{"compound": "Fe2GaAl", "space_group": "I4/mmm", "method": "r2SCAN", "largest sphere-integrated spin magnetic moment [Bohr magnetons]": 2.47}
{"compound": "Ag5Cu3", "space_group": "I4mm", "system": "-3% uniaxial strain along [100]", "method": "MS0", "N(E) within ~0.2 eV of EF [states/eV per atom]": 0.255}
{"compound": "Ba₂Au₃GaSb₄", "space_group": "P-4m2", "method": "r2SCAN+rVV10", "ρλ along the worst axis [×10⁻¹⁶ Ω m²]": 152}
{"compound": "HfPtZn₂", "space_group": "Cmcm", "method": "r2SCAN", "N(EF) [per eV per atom]": 0.52}
{"compound": "ScPd₂Zn₉", "space_group": "R-3m", "method": "r2SCAN", "interband part of Im ε(ω) at a photon energy of 3 eV": 18, "interband part of Im ε(ω) at a photon energy of 5 eV": 6.7}
{"compound": "CaPtGa₂", "space_group": "Cmcm", "system": "(001) slab, Ga termination above CaPt", "method": "r2SCAN", "surface energy [J/m^2]": 1.1}
{"compound": "zinc-blende indium phosphide", "space_group": "F-43m", "system": "Si-Si pair (Si_In–Si_In)", "method": "HSE06", "total spin moment for q = +2 [Bohr magnetons]": 0}
{"compound": "Nb₃Rh", "space_group": "Fm-3m", "method": "vdW-DF3-opt1", "N(E) within ~0.2 eV of EF [states/eV per atom]": 0.698, "ΔE (vs. Pm-3n phase) [meV per atom]": 51.82}
{"compound": "sodium orthoniobate", "space_group": "C2/m", "method": "r2SCAN", "√⟨u_a²⟩ of O at 298 K [Å]": 0.084, "rms displacement of O along the b axis at 298 K [Å]": 0.082, "u_rms,∥c(O, 298 K) [Å]": 0.084}
{"compound": "LaZn", "space_group": "Pnma", "method": "r2SCAN", "CIELAB lightness": 85, "CIELAB red-green coordinate a*": -2, "CIE 1976 b* coordinate": 2, "CIELAB chroma C*": 3}
{"compound": "Rh2PtSn4", "space_group": "C2/m", "method": "r2SCAN", "mean atomic volume [Å³/atom]": 20}
{"compound": "Ti₂Co₃NiSi₄", "space_group": "C222", "method": "r2SCAN", "K0 [GPa]": 192}
{"compound": "Ag₂BiO₃", "space_group": "Pnn2", "system": "N-on-O substitution (N_O), crystallographic site 4c, frac. coords. [0.2, 0.82, 0.82]", "method": "r2SCAN with HSE06 band edges", "number of unpaired electrons (q = +3)": 0.00, "number of unpaired electrons (q = +2)": 1, "number of unpaired electrons (q = -1)": 0.00}
{"compound": "Rb₂ZrClI₃Br₂", "space_group": "Cm", "system": "+3% axial strain in the [001] direction", "method": "r2SCAN+D3(BJ)", "average ε∞": 3.411, "directionally averaged long-wavelength refractive index": 1.847}
{"compound": "Ni2Pd3O8", "space_group": "R-3m", "method": "r2SCAN+U", "net magnetic moment μ [μB/atom]": 0.0}
{"compound": "BiAuO₃", "space_group": "Pbcm", "method": "r2SCAN", "calculated Eg [eV]": 1.0}